DFT results

[SG4] CSe2 in Cmce (remark: doubtful: it includes the strain energy of another functional's geometry): total energy with respect to the P42/mnm structure = -11.86 meV atom⁻¹